Computed values

[LDA] PdAgO2 (#10): unit cell volume (8 atoms) = 100.7 Å³, volume per atom = 12.59 Å³
[SevenNet-0 (machine-learned potential)] HfZr4Se10 (#87): volume of the conventional unit cell = 711.9 Å³, number of formula units Z = 2
[r²SCAN] BaNiGe (#64): cell volume = 604.1 Å³, number of formula units Z = 8, volume per atom = 25.17 Å³
[PET-OMat-S+D3(BJ) (machine-learned potential)] solid hydrogen peroxide (HO) (P41212): unit-cell volume (Z = 8) = 124.5 Å³
[HSE] TaTiWMo (#99): unit cell volume (Z = 1) = 64.75 Å³, volume per atom = 16.19 Å³
[PET-OMat-S (machine-learned potential)] Mn2InB2 (#65): unit cell volume = 105.7 Å³, number of formula units Z = 2
[LDA] MgZnSe2 (#156): unit-cell volume = 93.45 Å³, number of formula units Z = 1, volume per atom = 23.36 Å³
[PET-OMat-S (machine-learned potential)] CaCdB4H16 (#35): unit-cell volume = 468.5 Å³, number of formula units Z = 2, volume per atom = 10.65 Å³
[r²SCAN+rVV10] Ho2MgTe4 (Fd-3m): unit cell volume (Z = 8) = 1916 Å³
[GGA-PBEsol] Ge (#223): volume of the unit cell = 150.5 Å³, number of atoms in the cell = 8
[HSEsol] B1 RbH: cell volume V = 208.2 Å³, number of formula units Z = 4
[r²SCAN] LaScPd10Ge4 (#12): volume of the unit cell (32 atoms) = 547.6 Å³
[r²SCAN+rVV10] CsTh2As3 (P-6m2): unit cell volume (Z = 1) = 197.2 Å³, volume per atom = 32.87 Å³
[PBE+D3(BJ)] W2SSe3 (#156): volume of the conventional unit cell = 115.1 Å³, number of formula units Z = 1, volume per atom = 19.18 Å³
[r²SCANh] ordered Sn0.2Ge0.6Si0.2 (#8): unit-cell volume (40 atoms) = 983.6 Å³
[MACE-MPA-0 (machine-learned potential)] KLiTaNbO6 (#146): unit cell volume (hexagonal axes) = 395.7 Å³, number of formula units Z = 3, volume per atom = 13.19 Å³
[HSE] Pb3S2I2 (#12): unit cell volume = 506.0 Å³, number of formula units Z = 2
[GGA-PBEsol] Ba2SrGaO (#123): conventional cell volume (Z = 1) = 145.5 Å³, volume per atom = 29.10 Å³
[r²SCAN+rVV10+SOC] WSTe (#164): unit cell volume (Z = 2) = 130.3 Å³
[r²SCAN] Ta2NbOs3Rh6 (#12): unit cell volume (Z = 2) = 349.8 Å³
[LDA] Ni3Cu3Si2 (Pmm2): cell volume V = 85.05 Å³, number of formula units Z = 1
[r²SCAN] RbBa2BiO5 (Immm): cell volume (Z = 2) = 343.3 Å³, volume per atom = 19.07 Å³
[GGA-PBEsol] FrPbSb (#12): cell volume (Z = 4) = 504.4 Å³, volume per atom = 42.04 Å³
[GGA-PBEsol] Be3MgCd2Se6 (#5): unit cell volume (24 atoms) = 520.1 Å³